First-principles data

Formula, Space group, System, Theory, Remark, Result
Hf2SnN MAX phase, "P63/mmc, hexagonal", -, r2SCAN+rVV10, -, share of sunlight that a flat surface absorbs 38 %; plasmonic quality −ε1/ε2 at 633 nm 0.00; reflectance at 633 nm 50 %
BaSrNb2O6, P4/mmm, -, "r2SCAN, for the best-conducting or the mean polarisation", -, energy of the lowest plasmon for the best-conducting or the mean polarisation 2.18 eV
trigonal NdEr2O3Br3, "P-3m1, trigonal", -, r²SCAN, 4f moments left out, net moment 0.00 μB per atom
Rb2AgAuBr6, I4/mmm, -, r2SCAN+rVV10, -, volume 31.9 Å³ per atom
CaNi2As2, I4/mmm, "(001) surface, no spin", PBE, -, surface energy 0.78 J/m²
rhombohedral GaNbF6, "R-3, rhombohedral", -, r2SCAN+D4, -, energy of formation -2.96 eV per atom
layered LiRhO2, R-3m, "+1.6% uniaxial strain along [11-20], other dimensions held", PBEsol, -, "energy relative to the unstrained cell 1.825 meV/atom; uniaxial stress, positive in tension 4.158 GPa"
trigonal LiSmSe2, "P3m1, trigonal", -, r²SCAN, -, density 4.92 g/cm³; energy above competing phases 18 meV/atom
orthorhombic LaBC5, "Amm2, orthorhombic", -, "PBEsol, quasi-harmonic to first order", -, mean linear thermal expansion at 300 K by PBEsol 5.3 10⁻⁶/K; mean linear thermal expansion from 300 to 1000 K by PBEsol 6.5 10⁻⁶/K; mean Grüneisen parameter at 300 K by PBEsol 1.14
cubic Sc3BBi, "Pm-3m, cubic", -, r²SCAN, -, energy of formation -0.65 eV per atom
monoclinic BaPbLaI7, "C2/m, monoclinic", -, r²SCAN, -, density 3.32 g/cm³; energy above competing phases 78 meV/atom; cohesive energy 3.25 eV/atom
monoclinic Mn6P2N, "C2/m, monoclinic", -, PBEsol, -, volume 10.3 Å³ per atom